Computed values

bixbyite In2O3 (Ia-3), C on O's site next to Ge on In's site by HSE06 (remark: the host may rearrange around C_O–Ge_In(+5); C_O–Ge_In(+5) may not be converged; the host may rearrange around C_O(+4)) => association energy (C(O)•••• + Ge(In)• → (C(O)-Ge(In))•••••, energy released on pairing) -0.37 eV
Pt3ScSr2As4 (P-4m2, tetragonal) by r2SCAN => density of states at the Fermi energy including spin-orbit interaction 0.27 per eV per atom
DyRbS2 (R-3m, rhombohedral), electrons by HSE06 => thermoelectric power (TEP) at 900 K with doping of 1e+18 per cubic centimetre -672 μV/K, thermoelectric power (TEP) at 900 K with doping of 1e+19 per cubic centimetre -474 μV/K, thermoelectric power (TEP) at 900 K with doping of 1e+20 per cubic centimetre -279 μV/K, thermoelectric power (TEP) at 900 K with doping of 1e+21 per cubic centimetre -112 μV/K
Nb3LiCl8 (Cmce, orthorhombic) by r2SCAN => energy above the hull (EAH) 0.0 meV/atom, cohesion energy 4.24 eV per atom, ρ 3.27 g/cm³